| Crystal | Space group | Method | Result |
|---|---|---|---|
| RbNaThBr6 | No. 163 | r2SCAN+rVV10 | electric field gradient V_zz at Rb 0.25 ×10²¹ V/m²; EFG asymmetry parameter η at the Rb site 0.00; Rb quadrupolar coupling constant C_Q (absolute value) 0.805 MHz; frequency of the uppermost Rb NQR line 0.402 MHz; electric field gradient V_zz at Na 0.009 ×10²¹ V/m²; EFG asymmetry parameter η at the Na site 0.00 |
| LaY7O12 | No. 24 | r2SCAN meta-GGA | electric field gradient V_zz at La -17.0 ×10²¹ V/m²; EFG asymmetry parameter η at the La site 0.71; La quadrupolar coupling constant C_Q (absolute value) 84.7 MHz; frequency of the uppermost La NQR line 17.2 MHz |
| Co2PdTa4Se12 | No. 12 | r2SCAN+rVV10 | electric field gradient V_zz at Co -6.25 ×10²¹ V/m²; EFG asymmetry parameter η at the Co site 0.33; Co quadrupolar coupling constant C_Q (absolute value) 63.5 MHz; frequency of the uppermost Co NQR line 13.4 MHz |
| Sc4FeSb | No. 15 | r2SCAN meta-GGA | electric field gradient V_zz at Fe -2.74 ×10²¹ V/m²; EFG asymmetry parameter η at the Fe site 0.32; electric field gradient V_zz at Sb 11.0 ×10²¹ V/m²; EFG asymmetry parameter η at the Sb site 0.30; Sb quadrupolar coupling constant C_Q (absolute value) 144 MHz; frequency of the uppermost Sb NQR line 42.5 MHz |
| Pd3As2 | No. 72 | r2SCAN meta-GGA | electric field gradient V_zz at As 7.35 ×10²¹ V/m²; EFG asymmetry parameter η at the As site 0.46; As quadrupolar coupling constant C_Q (absolute value) 55.3 MHz; frequency of the uppermost As NQR line 28.6 MHz |
| ordered VBr0.5Cl1.5 | No. 12 | r2SCAN+U+rVV10 | electric field gradient V_zz at Br -0.52 ×10²¹ V/m²; EFG asymmetry parameter η at the Br site 0.25; Br quadrupolar coupling constant C_Q (absolute value) 3.92 MHz; frequency of the uppermost Br NQR line 1.98 MHz |
| Bi2MnCrO6 | No. 1 | r2SCAN+U | electric field gradient V_zz at Mn -3.03 ×10²¹ V/m²; EFG asymmetry parameter η at the Mn site 0.19; Mn quadrupolar coupling constant C_Q (absolute value) 24.2 MHz; frequency of the uppermost Mn NQR line 7.20 MHz; electric field gradient V_zz at Cr -1.12 ×10²¹ V/m²; EFG asymmetry parameter η at the Cr site 0.60 |
| Ta2GaAl | Cmcm | r2SCAN meta-GGA | electric field gradient V_zz at Ta 15.6 ×10²¹ V/m²; EFG asymmetry parameter η at the Ta site 0.13; Ta quadrupolar coupling constant C_Q (absolute value) 1192 MHz; frequency of the uppermost Ta NQR line 255 MHz; electric field gradient V_zz at Ga 6.40 ×10²¹ V/m²; EFG asymmetry parameter η at the Ga site 0.70 |
| La2Pd5Al3 | No. 72 | r2SCAN meta-GGA | electric field gradient V_zz at La 2.33 ×10²¹ V/m²; EFG asymmetry parameter η at the La site 0.39; La quadrupolar coupling constant C_Q (absolute value) 11.6 MHz; frequency of the uppermost La NQR line 2.44 MHz |
| Sc6GeAs2Te3 | No. 12 | r2SCAN meta-GGA | electric field gradient V_zz at Ge 0.69 ×10²¹ V/m²; EFG asymmetry parameter η at the Ge site 0.31; Ge quadrupolar coupling constant C_Q (absolute value) 3.25 MHz; frequency of the uppermost Ge NQR line 0.537 MHz; electric field gradient V_zz at As 0.24 ×10²¹ V/m²; EFG asymmetry parameter η at the As site 0.19 |
| V6NiPt | No. 200 | r2SCAN meta-GGA | electric field gradient V_zz at V 1.95 ×10²¹ V/m²; EFG asymmetry parameter η at the V site 0.82; V quadrupolar coupling constant C_Q (absolute value) 2.45 MHz; frequency of the uppermost V NQR line 0.488 MHz; electric field gradient V_zz at Ni 0.27 ×10²¹ V/m²; EFG asymmetry parameter η at the Ni site 0.71 |
| Y10RuIn3 | No. 194 | r2SCAN meta-GGA | electric field gradient V_zz at Ru 12.6 ×10²¹ V/m²; EFG asymmetry parameter η at the Ru site 0.00; Ru quadrupolar coupling constant C_Q (absolute value) 140 MHz; frequency of the uppermost Ru NQR line 42.1 MHz; electric field gradient V_zz at In -7.47 ×10²¹ V/m²; EFG asymmetry parameter η at the In site 0.95 |
| Ni2B | No. 12 | r2SCAN meta-GGA | electric field gradient V_zz at B 0.37 ×10²¹ V/m²; EFG asymmetry parameter η at the B site 0.43; B quadrupolar coupling constant C_Q (absolute value) 0.358 MHz; frequency of the uppermost B NQR line 0.185 MHz |
| Ba2Ca2Mg | No. 139 | r2SCAN meta-GGA | electric field gradient V_zz at Ba -1.15 ×10²¹ V/m²; EFG asymmetry parameter η at the Ba site 0.00; Ba quadrupolar coupling constant C_Q (absolute value) 6.54 MHz; frequency of the uppermost Ba NQR line 3.27 MHz; electric field gradient V_zz at Ca 0.19 ×10²¹ V/m²; EFG asymmetry parameter η at the Ca site 0.00 |
| Ag3TeS | R-3 | r2SCAN meta-GGA | electric field gradient V_zz at Ag 6.11 ×10²¹ V/m²; EFG asymmetry parameter η at the Ag site 0.67; electric field gradient V_zz at Te 14.7 ×10²¹ V/m²; EFG asymmetry parameter η at the Te site 0.00; electric field gradient V_zz at S 19.9 ×10²¹ V/m²; EFG asymmetry parameter η at the S site 0.00 |
| Rb3PaO4 | No. 65 | r2SCAN meta-GGA | electric field gradient V_zz at Pa 51.8 ×10²¹ V/m²; EFG asymmetry parameter η at the Pa site 0.25 |
| SrGaH5 | No. 62 | r2SCAN meta-GGA | electric field gradient V_zz at Sr 3.44 ×10²¹ V/m²; EFG asymmetry parameter η at the Sr site 0.54; Sr quadrupolar coupling constant C_Q (absolute value) 25.4 MHz; frequency of the uppermost Sr NQR line 4.13 MHz; electric field gradient V_zz at Ga -0.97 ×10²¹ V/m²; EFG asymmetry parameter η at the Ga site 0.36 |
| V2ZnGa | P4/mmm | r2SCAN meta-GGA | electric field gradient V_zz at V -0.90 ×10²¹ V/m²; EFG asymmetry parameter η at the V site 0.86; V quadrupolar coupling constant C_Q (absolute value) 1.13 MHz; frequency of the uppermost V NQR line 0.222 MHz; electric field gradient V_zz at Zn -6.21 ×10²¹ V/m²; EFG asymmetry parameter η at the Zn site 0.00 |
| Sc6MgZr3 | P21/m | r2SCAN meta-GGA | electric field gradient V_zz at Mg 1.03 ×10²¹ V/m²; EFG asymmetry parameter η at the Mg site 0.18; Mg quadrupolar coupling constant C_Q (absolute value) 4.94 MHz; frequency of the uppermost Mg NQR line 1.47 MHz |
| UMoC2 | No. 62 | r2SCAN meta-GGA | electric field gradient V_zz at Mo 7.45 ×10²¹ V/m²; EFG asymmetry parameter η at the Mo site 0.63; Mo quadrupolar coupling constant C_Q (absolute value) 3.96 MHz; frequency of the uppermost Mo NQR line 1.11 MHz |
| Ca2Ge2Bi | No. 127 | r2SCAN+rVV10 | electric field gradient V_zz at Ca 1.90 ×10²¹ V/m²; EFG asymmetry parameter η at the Ca site 0.80; Ca quadrupolar coupling constant C_Q (absolute value) 1.87 MHz; frequency of the uppermost Ca NQR line 0.374 MHz; electric field gradient V_zz at Ge -9.60 ×10²¹ V/m²; EFG asymmetry parameter η at the Ge site 0.31 |
| Mg2Ir2In | No. 71 | r2SCAN meta-GGA | electric field gradient V_zz at Mg -1.51 ×10²¹ V/m²; EFG asymmetry parameter η at the Mg site 0.55; Mg quadrupolar coupling constant C_Q (absolute value) 7.25 MHz; frequency of the uppermost Mg NQR line 2.07 MHz; electric field gradient V_zz at In 31.6 ×10²¹ V/m²; EFG asymmetry parameter η at the In site 0.68 |
| CaMg3In2 | No. 12 | r2SCAN meta-GGA | electric field gradient V_zz at Ca 0.97 ×10²¹ V/m²; EFG asymmetry parameter η at the Ca site 0.07; Ca quadrupolar coupling constant C_Q (absolute value) 0.961 MHz; frequency of the uppermost Ca NQR line 0.206 MHz |
| Rb3U3Ge2O13 | No. 190 | r2SCAN+U | electric field gradient V_zz at Rb -2.77 ×10²¹ V/m²; EFG asymmetry parameter η at the Rb site 0.91; Rb quadrupolar coupling constant C_Q (absolute value) 8.96 MHz; frequency of the uppermost Rb NQR line 5.05 MHz; electric field gradient V_zz at Ge 5.86 ×10²¹ V/m²; EFG asymmetry parameter η at the Ge site 0.00 |
| TaAu2Zn | No. 123 | r2SCAN meta-GGA | electric field gradient V_zz at Ta 14.3 ×10²¹ V/m²; EFG asymmetry parameter η at the Ta site 0.00; Ta quadrupolar coupling constant C_Q (absolute value) 1100 MHz; frequency of the uppermost Ta NQR line 236 MHz; electric field gradient V_zz at Zn -0.27 ×10²¹ V/m²; EFG asymmetry parameter η at the Zn site 0.00 |
| Ru4Al3Si | No. 123 | r2SCAN meta-GGA | electric field gradient V_zz at Si -0.64 ×10²¹ V/m²; EFG asymmetry parameter η at the Si site 0.00 |
| Ba3Pd4In2 | C2/m | r2SCAN meta-GGA | electric field gradient V_zz at In -7.01 ×10²¹ V/m²; EFG asymmetry parameter η at the In site 0.42; In quadrupolar coupling constant C_Q (absolute value) 131 MHz; frequency of the uppermost In NQR line 21.5 MHz |
| Ba3Au4Ga2 | C2/m | r2SCAN meta-GGA | electric field gradient V_zz at Ga 8.80 ×10²¹ V/m²; EFG asymmetry parameter η at the Ga site 0.12; Ga quadrupolar coupling constant C_Q (absolute value) 36.4 MHz; frequency of the uppermost Ga NQR line 18.2 MHz |
| Rb3K3PuI8 | R-3m | r2SCAN+U | electric field gradient V_zz at Rb -1.32 ×10²¹ V/m²; EFG asymmetry parameter η at the Rb site 0.75; Rb quadrupolar coupling constant C_Q (absolute value) 4.25 MHz; frequency of the uppermost Rb NQR line 2.32 MHz; electric field gradient V_zz at K 0.44 ×10²¹ V/m²; EFG asymmetry parameter η at the K site 0.54 |
| C14H12BrF3O2 | No. 4 | r2SCAN+rVV10 | electric field gradient V_zz at Br 74.4 ×10²¹ V/m²; EFG asymmetry parameter η at the Br site 0.08; Br quadrupolar coupling constant C_Q (absolute value) 555 MHz; frequency of the uppermost Br NQR line 278 MHz |
| TlPb2AcBr8 | P2/m | r2SCAN+rVV10 | electric field gradient V_zz at Tl 3.38 ×10²¹ V/m²; EFG asymmetry parameter η at the Tl site 0.65; electric field gradient V_zz at Pb -7.61 ×10²¹ V/m²; EFG asymmetry parameter η at the Pb site 0.79; electric field gradient V_zz at Ac 8.03 ×10²¹ V/m²; EFG asymmetry parameter η at the Ac site 0.60 |
| Ba4GaBr3 | No. 13 | r2SCAN+rVV10 | electric field gradient V_zz at Ga 3.07 ×10²¹ V/m²; EFG asymmetry parameter η at the Ga site 0.27; Ga quadrupolar coupling constant C_Q (absolute value) 12.7 MHz; frequency of the uppermost Ga NQR line 6.41 MHz |